When In$_3$Hg$_2$NiY$_3$ (P$\bar{6}$2m) is calculated with r2SCAN, the density of states at the Fermi level is 0.41 per eV per atom.
We ran r2SCAN on Na2PtSe2 (Cmc21) and found that its static relative permittivity is 12.0.
When InPdPtSc (F$\bar{4}$3m) is calculated with HSE06 (remark: doubtful: it includes the strain energy of another functional's geometry), the formation energy from the elements is -1.10 eV/atom.
When GaTi$_2$N MAX phase (+0.75% [0001] uniaxial strain) is calculated with PBEsol, the density of states N(E) averaged over approximately E$_F$ ± 0.2 eV is 0.408 states/eV per atom, the strain-induced change in total energy is 0.524 meV/atom and the uniaxial tensile stress (negative in compression) is 1.817 GPa.